Simulation summary

compound; symmetry; method; result
barium chromate(V) (Ba3Cr2O8); Cc, #9; hybrid DFT (HSE06); calculated E_gap 2.30 eV
Au2IrSc3; P4/mmm, #123; DFT (r2SCAN); "abs. cross section per particle volume (small sphere in water, 400–700 nm) 25 μm²/μm³; abs. cross section per particle volume (small sphere in water, 700–1350 nm) 6.9 μm²/μm³"
Rb3ScPu2Te6; C2/m; r2SCAN+rVV10; "convex hull distance ΔE_hull 6 meV atom⁻¹; cohesive energy 3.88 eV/atom; mass density 5.82 g cm⁻³; formation energy per atom including spin-orbit coupling -1.432 eV/atom"
Ag5Sr2Zn2; P4/mmm, #123; DFT (r2SCAN); "average net Bader charge per Sr atom 1.38 e; average net Bader charge per Ag atom -0.52 e; average net Bader charge per Zn atom -0.08 e"